DFT results

monoclinic B₄O₁₂PuSc₃ in C2 / r2SCAN meta-GGA / calculated smallest valence-to-conduction band separation at the same k-point 0.96 eV / calculated SOC-corrected band gap 0.84 eV
hexagonal BaMnO₃ in P6₃mc / RPBE / calculated smallest valence-to-conduction band separation at the same k-point 2.24 eV